DFT results

compound  space group  case  theory  result
La2CoRuO6  P21/c  -  r2SCAN+U  volume 12.5 Å³ per atom
LuNi2Be3  P6/mmm  -  r2SCAN  density 7.55 g/cm³; energy above competing phases -7 meV/atom; cohesive energy 4.55 eV/atom; states at Fermi level 0.46 per eV per atom
NbMoO5Cl  Pm  -  r2SCAN+rVV10  static dielectric constant 13.0
PdBaC3  P6/mmm  -  a learned potential, on a structure that the potential relaxed and DFT didn't  volume by a learned potential, on a structure that it relaxed and DFT didn't 15.87 Å³ per atom; formation energy by a learned potential, on a structure that it relaxed and DFT didn't -0.255 eV per atom; energy above rivals by a learned potential, on a structure that it relaxed and DFT didn't 52 meV per atom
Pt2Mg2LiSb2  P-4m2  -  phonons alone in r2SCAN, at 300 K  mean free path of electrons at 300 K in r2SCAN 15.3 nm
C15 Rh2La  -  lattice parameters set to LaPt2 values  r2SCAN  longitudinal speed of sound in a polycrystal 4.006 km/s; transverse speed of sound in a polycrystal 1.928 km/s; elastic Debye temperature 238.0 K
Cs2SnBr2I4  Imm2  (110) surface, 20.6 Å film  PBE  mean distance to the nearest neighbour 3.068 Å; distance between the film's outermost nuclei 17.19 Å; shortest distance between two atoms 2.659 Å
Nb2TiGe2  P4/mbm  element: Ge  PBEsol, harmonic  root-mean-square displacement of Ge along one axis at 298 K by PBEsol 0.059 Å